First-principles data

Compound & Space group & Case & Functional & Remark & Formation energy [eV/atom] & lab value \\
\hline
monoclinic As2 Cs3 F13 Mn2 & C2/m & - & r2SCAN+U & - & -2.73 & - \\
K2NbO3F & I4mm & - & r2SCAN+rVV10 & - & -2.87 & - \\
Ti2VC3 & I4/mmm & - & DFT-r2SCAN & - & -0.89 & - \\
AlGa3N4 & P-43m & - & DFT-PBEsol & - & -0.84 & - \\
hexagonal Cd2 Sr1 & P6$_{3}$/mmc & - & DFT-r2SCAN & - & -0.35 & - \\
orthorhombic Au2 Cs1 Li1 S2 & Cmme & - & r2SCAN+rVV10 & - & -0.83 & - \\
cubic B6 Sr1 & Pm-3m & - & PET-OMAD-S (machine-learned potential) & - & -0.45 & formation enthalpy = -50.4 kcal/mol, or -0.312 eV/atom (298 K) \\
β-InSe & - & - & optB86b-vdW & doubtful: it includes the strain energy of another functional's geometry & -0.48 & InSe (phase not stated): formation enthalpy = -118 kJ/mol (powder, 298.15 K, uncertainty 13 kJ/mol, auxiliary data not documented, oxygen combustion calorimetry) \\
orthorhombic Cu1 Ga1 S5 Zn3 & C222$_{1}$ & - & DFT-r2SCAN & - & -0.87 & - \\
tetragonal K2 Mg4 Sb2 Sn1 & I4/mmm & - & DFT-PBE & - & -0.47 & - \\
Ruddlesden–Popper La$_{4}$Co$_{3}$O$_{10}$ & I4/mmm & - & r2SCAN+U & - & -2.71 & - \\
orthorhombic CaTiO$_{3}$ & - & - & DFT-r2SCAN & - & -3.45 & formation enthalpy = -1661 kJ/mol (perovskite, orthorhombic, 298 K) \\
Mn4GeS8 & F222 & - & DFT-r2SCAN & - & -0.73 & - \\
cubic Co1 Mn1 Si1 Ti1 & F-43m & - & DFT-r2SCAN & - & -0.54 & - \\
cubic Hg1 Th1 & Pm-3m & - & DFT-r2SCAN & - & -0.24 & - \\
rhombohedral Co8 Fe14 Zn1 Zr6 & R3m & - & DFT-r2SCAN & - & -0.18 & - \\
orthorhombic Cu1 Na2 P1 & Cmcm & - & DFT-r2SCAN & - & -0.48 & - \\
tetragonal Cs1 Cu1 O1 & I4/mmm & - & DFT-PBE & - & -0.95 & - \\
monoclinic Hg1 I6 Pt2 & P2$_{1}$/c & no spin & r2SCAN+rVV10 & - & -0.18 & - \\
hexagonal Li3 O4 V1 & P6$_{3}$mc & - & DFT-r2SCAN & - & -2.55 & - \\
NiAs-type MnSe & - & - & DFT-r2SCAN & - & -0.93 & MnSe (Fm-3m): formation enthalpy = -154.9 kJ/mol \\
monoclinic Al1 F6 Na3 & C2/m & - & r2SCAN+rVV10 & - & -3.33 & Al1 F6 Na3 (II): formation enthalpy = -3309.5 kJ/mol \\
Ba4OCl6 & P63mc & - & r2SCAN+rVV10 & - & -3.05 & - \\
Pb3Br2ClF3 & Cmme & no spin & DFT-r2SCAN & - & -1.91 & - \\
Cs$_{2}$AgBiCl$_{6}$ double perovskite & - & - & PET-OMat-S+D3(BJ) (machine-learned potential) & - & -1.61 & - \\
cubic H1 O2 Rh1 & P2$_{1}$3 & - & r2SCAN+rVV10 & - & -1.03 & - \\
TiSnC2 & P-4m2 & - & DFT-r2SCAN & doubtful: it includes the strain energy of another functional's geometry & 0.23 & - \\
LaRuGa & P4/nmm & - & DFT-PBE & doubtful: it includes the strain energy of another functional's geometry & -0.48 & - \\
Ni3Fe3Se5S3 & Pm & - & DFT-r2SCAN & - & -0.38 & - \\
tetragonal As1 Ca1 Rb1 & P4/nmm & - & DFT-r2SCAN & - & -1.04 & - \\
trigonal Ac1 Ir1 Pt1 Ra1 & P3m1 & - & DFT-PBEsol & - & -0.47 & - \\
tetragonal Ca2 Cd1 N2 & I4/mmm & - & DFT-r2SCAN & - & -0.68 & - \\